r²SCAN predicts that La2Zn3Ga4Al (P-4m2) has a 4s-projected electron count per Ga site in the occupied bands of 1.2, a centroid of the occupied Ga 4s PDOS (E_F = 0) of -6.62 eV, a 4p-projected electron count per Ga site in the occupied bands of 2.6, a centroid of the occupied Ga 4p PDOS (E_F = 0) of -2.87 eV, a 3p-projected electron count per Al site in the occupied bands of 2.2 and a centroid of the occupied Al 3p PDOS (E_F = 0) of -3.79 eV.
r²SCAN gives intermetallic Pt5Cu7 (P2) a 5d-projected electron count per Pt site in the occupied bands of 9.1, a centroid of the occupied Pt 5d PDOS (E_F = 0) of -3.33 eV, a 3d-projected electron count per Cu site in the occupied bands of 9.8 and a centroid of the occupied Cu 3d PDOS (E_F = 0) of -2.51 eV.